{"compound": "trigonal Sr3Mn2FeO9", "space_group": "P-3m1", "method": "r2SCAN+U", "average phonon frequency of the Sr atoms [cm-1]": 131, "average phonon frequency of the Mn atoms [cm-1]": 308, "average phonon frequency of the Fe atoms [cm-1]": 247, "average phonon frequency of the O atoms [cm-1]": 377}
{"compound": "orthorhombic Ti2MoAlN2", "space_group": "Imm2", "system": "at 4 GPa", "method": "r2SCAN+SOC", "average volume per atom [Å3/atom]": 12}